[r²SCAN+D3(BJ)] SnPtS₂Se₂ [Pm, no. 6], at 6 GPa: minimum optical phonon frequency ω_min at the Γ point (imaginary modes negative) = 100.7 cm-1
[r²SCAN] CsKSnF6 [P312]: me* = 0.70 m_0
[r²SCAN with spin–orbit coupling] ilmenite-type CuVO3 [R-3] (remark: The undoped crystal's own electrons and holes change the coefficient by 10 μV/K or more up to 10¹⁹ per cm³ at 600 K and up to 10²⁰ at 900 K, and the second set's often at heavier doping and lower temperature too. Those values, of which some even have their sign reversed, hang on the gap, and on giving electrons and holes the same relaxation time. r2SCAN usually makes a gap too narrow. HSE06 gives these bands a gap of 1.43 eV): σa/τ (undoped, 600 K) = 0.043 ×10¹⁸ per Ω m s, σa/τ (undoped, 900 K) = 0.57 ×10¹⁸ per Ω m s, intrinsic σ/τ along c at 600 K = 0.023 ×10¹⁸ per Ω m s, intrinsic σ/τ along c at 900 K = 0.31 ×10¹⁸ per Ω m s
[r²SCAN+rVV10 with HSE06 band edges] BeCd₃Te₄ [I4̄2m, no. 121], tellurium-on-cadmium antisite, on the 2a site, fractional coordinates 0, 0, 0: (+/2+) defect level above the top of the valence band = 0.02 eV, (+/2+) defect level below the bottom of the conduction band = 2.05 eV, (0/+) defect level above the top of the valence band = 0.41 eV, (0/+) defect level below the bottom of the conduction band = 1.65 eV, (-/0) defect level above the top of the valence band = 1.35 eV, (-/0) defect level below the bottom of the conduction band = 0.71 eV